{"compound": "TaZr2Si2", "space_group": "P4/mbm", "system": "Bi incorporated on the Si sublattice (Bi(Si)), x_Bi = 25%", "method": "HSE", "remark": "doubtful: the average over energy may be far from the value at the Fermi level itself, and can even change the other way", "mean density of states in a window of roughly ±0.4 eV centred on EF [states/eV per atom]": 0.322}
{"compound": "Sn3Rh9Ca3Si2", "space_group": "P-62m", "method": "r²SCAN", "density of states at the Fermi energy [per eV per atom]": 0.36}
{"compound": "Ti3NbAl2N2", "space_group": "P3m1", "method": "r²SCAN", "remark": "metallic, and in good metals electrons carry most of the heat", "κe (Wiedemann–Franz, 300 K) [W/m·K]": 27, "K/G": 1.44, "P-wave velocity VP [km/s]": 8.25, "shear-wave speed cs [km/s]": 4.96, "average speed of sound [km/s]": 5.48, "Debye temperature (ΘD) [K]": 688, "minimum lattice thermal conductivity [W/m·K]": 1.8}
{"compound": "P3121 Te(10-10) on P63mc InN(10-10)", "method": "r2SCAN+rVV10", "work of separation W_sep [J m⁻²]": 0.95, "d_min (film–substrate) [Å]": 2.16, "potential step due to the interface dipole [eV]": 0.11}
{"compound": "Sn6AuNi5", "space_group": "R-3", "system": "-2.25% (0001) biaxial strain", "method": "SevenNet-l3i5 (machine-learned potential)", "average volume per atom [Å³ per atom]": 18.0}
{"compound": "Rh6ScY5", "space_group": "Cmmm", "method": "r²SCAN", "Bader partial charge averaged over Y sites [e]": 1.61, "Bader partial charge averaged over Sc sites [e]": 1.58, "Bader partial charge averaged over Rh sites [e]": -1.60}
{"compound": "Sc2Mn5S8", "space_group": "I4/mmm", "method": "r²SCAN", "remark": "the magnetic order is undecided", "net magnetic moment μ [μ_B/atom]": 0.33}
{"compound": "fluorite ceric oxide", "system": "Cr interstitial (Cr(i))", "method": "r2SCAN with HSE06 band edges", "remark": "further charges may be stable", "transition level (+5/+6) above Ev [eV]": 0.07, "transition level (+5/+6) below Ec [eV]": 3.45, "transition level (+4/+5) above Ev [eV]": 0.61, "transition level (+4/+5) below Ec [eV]": 2.90, "transition level (+3/+4) above Ev [eV]": 1.54, "transition level (+3/+4) below Ec [eV]": 1.97}